Calculations on Mo3Tm2Si4 (P2_1/c) with DFT (r2SCAN) yield a bulk modulus of 171 GPa. With DFT (r2SCAN), we obtain for iridium trioxide (P6_322) a mean Bader charge (Ir) of 2.30 e and a mean Bader charge (O) of -0.77 e. Calculations on a (010)-oriented C12H8Cl2FeN4 surface (P2_1/c) (Cl termination above Fe, from the bulk band edges) with hybrid DFT (HSE06) yield a surface ionization energy of 7.0 eV. Calculations on AlSiS3 (R-3) with r²SCAN+rVV10 yield a barrier to sliding of 1.13 meV/Å². Calculations on RuCuI6 (C2/m) with r²SCAN+U+rVV10 yield a sizes of spin moments (with spin-orbit coupling, Ru) of 0.79 μB. With hybrid DFT (HSE06), we obtain for the N_O-P_Si associate in zircon (ZrSiO4) a binding energy (positive if they attract) (Fermi level at mid-gap) of 1.00 eV and a binding energy (positive if they attract) (between neutral defects) of 4.49 eV. With DFT-PBEsol, we obtain for Ni3P2 (P-4m2) (+2% [100] uniaxial strain) a volume of 12 Å³ per atom. With DFT (r2SCAN), we obtain for the Sc_Hf-Si_Hf associate in ordered Hf0.5Zr0.5O2 (Pc) (alloy with ordered site occupancy) (remark: some electrons of Sc_Hf–Si_Hf(-3) may be the host's own; some electrons of Si_Hf(-2) may be the host's own) a binding energy (positive if they attract) (Sc_Hf(-1) + Si_Hf(-2) → Sc_Hf–Si_Hf(-3)) of -0.13 eV.